| formula | space group | functional | remark | net magnetic moment [μB/formula unit] |
|---|---|---|---|---|
| cubic barium cobalt zinc selenide Ba2CoZnSe6 | No. 225 | DFT-r2SCAN | another spin order may be lower | 1.42 |
| orthorhombic lanthanum bismuth zinc oxide LaBiZnO4 | No. 19 | r²SCAN+rVV10 | - | 0.00 |
| rhombohedral Ta2Sc7RbB16O2 | No. 166 | r²SCAN+rVV10 | - | 0.00 |
| CsAuP | Cmce | r²SCAN+rVV10 | - | 0.00 |
| rhombohedral nickel aluminum titanium oxide NiAl2TiO6 | No. 146 | r²SCAN+U | - | 0.00 |
| VO2 | Pnma | LAK | - | 1.00 |
| Heusler Co2FeGe | No. 225 | DFT-PBEsol | - | 5.41 |
| tetragonal intermetallic Pt3Ni2Au | No. 123 | DFT (LDA) | - | 2.0 |
| beta-gallium(III) selenide | No. 9 | r²SCAN+rVV10 | - | 0.00 |
| triclinic LiAlPO5H | No. 2 | DFT-r2SCAN | - | 0.00 |
| orthorhombic intermetallic RuCoNi2Al5 | No. 25 | DFT-PBEsol | another spin order may be lower | 1.77 |
| Ti5CoIn2N2 | I4/mmm | DFT-PBEsol | not the ground state | 1.13 |
| triclinic Ti7LaBa31BN32 | No. 1 | r²SCANh | - | 0.00 |
| monoclinic BiSbO4 (bismuth antimonate) | No. 13 | DFT-r2SCAN | - | 0.00 |
| triclinic sodium tungsten oxide Na4WO5 | No. 2 | r²SCAN+rVV10 | - | 0.00 |
| monoclinic wolframite scandium niobate | - | DFT-r2SCAN | - | 0.00 |